Computed values

When KN3H (P1) is calculated with hybrid DFT (HSE06), the average volume per atom is 17.5 Å3/atom.